Simulation summary

tetragonal Co2LaSi2 [P4/nmm, tetragonal] / DFT-r2SCAN / nearest neighbours (Co–Si) 2.32 Å / nearest neighbours (La–Co) 3.07 Å